Calculated properties

Compound  Symmetry  Theory  Average distance from the S site to its 6 nearest neighbors [Å]
monoclinic Rb₂AcYS₄  P2/m, No. 10  DFT-r2SCAN  3.142